Formula & Functional & Remark & Result \\
\hline
MoSb gate on HfO$_2$ & r²SCAN with HSE06 band edges & a learned potential made the glass; doubtful & barrier height Φ$_{Bp}$ 3.122 eV \\
largely disordered Sc$_3$Ti gate on ZrO$_2$, interfacial oxygen 4.5 nm⁻² & r²SCAN with HSE06 band edges & a learned potential made the glass; doubtful & barrier height Φ$_{Bp}$ 4.368 eV \\
Zr$_{0.8}$Ba$_{0.2}$O$_{1.8}$ in contact with GaN & r²SCAN with hybrid band edges & a learned potential made the glass & valence band offset E$_v$(semiconductor) − E$_v$(insulator) 0.858 eV \\
Y$_{0.7}$Si$_{0.3}$O$_{1.65}$ in contact with GaN & r²SCAN with hybrid band edges & a learned potential made the glass & valence band offset E$_v$(semiconductor) − E$_v$(insulator) 1.127 eV \\
largely disordered Ca gate on ZrO$_2$ & r²SCAN with HSE06 band edges & a learned potential made the glass; doubtful & barrier height Φ$_{Bp}$ 4.414 eV \\
largely disordered Ba$_3$Pt gate on Al$_2$O$_3$, interfacial oxygen 2 nm⁻² & r²SCAN with HSE06 band edges & a learned potential made the glass; doubtful & barrier height Φ$_{Bp}$ 5.343 eV \\
Y$_{0.9}$Er$_{0.1}$O$_{1.5}$ in contact with 4H-SiC & r²SCAN with hybrid band edges & a learned potential made the glass; 4f levels left out & valence band offset E$_v$(semiconductor) − E$_v$(insulator) 2.70 eV \\
Ni$_3$Be gate on Al$_2$O$_3$ & r²SCAN with HSE06 band edges & a learned potential made the glass; doubtful & barrier height Φ$_{Bp}$ 3.889 eV \\